Calculated properties

With OFR2, we obtain for Ag2Al2SSe3 in C2 a unit cell volume of 370.3 Å³, a number of atoms in the cell of 16 and a volume per atom of 23.14 Å³.

With DFT-r2SCAN, we obtain for BaMg3Pd in Pm-3m a volume of the conventional unit cell of 138.2 Å³ and a number of formula units Z of 1.